compound	space group	case	theory	result
C10H4F3NO2S	P2_1/c	under 6 GPa	optB88-vdW	calculated smallest direct gap 2.579 eV
Mg3Sn2S3Te2	R3m	-	HSE06	calculated smallest direct gap 1.622 eV
InLa2SbTe6	Cm	-	LDA	calculated smallest direct gap 0.712 eV
Na2CdSnBr6	R3	-	vdW-DF3-opt1	calculated smallest direct gap 2.474 eV
ordered InGa0.5Al0.5Se3	C2/c	(001) surface, thickness t = 10.5 Å	PBEsol	calculated smallest direct gap 1.264 eV
HgCu2BrCl2I	P1	-	HSE06	calculated smallest direct gap 1.779 eV
ScBaSiF	P4/nmm	+1.5% biaxial strain parallel to (100), zero out-of-plane strain	HSE06	calculated smallest direct gap 1.407 eV; energy relative to the unstrained cell 3.507 meV/atom; mean in-plane stress, positive in tension 1.440 GPa
barium strontium tantalum oxide Ba2SrTa2O8	R-3m	-	evGW0@PBEsol	calculated smallest direct gap 6.243 eV
CaSiSeO6	P312	constrained to the CaGeSeO6 lattice	evGW0@PBEsol	calculated smallest direct gap 5.772 eV
potassium thallium oxide KTlO	C2/m	uniaxial strain ε = -3.6% along [010]	GW (G0W0@HSE06)	calculated smallest direct gap 3.129 eV
cesium hafnium oxide Cs4HfO4	C2/m	-	HSE06	calculated smallest direct gap 1.987 eV
ordered PbS0.2Se0.4Te0.4	R-3m	-	LDA	calculated smallest direct gap 0.409 eV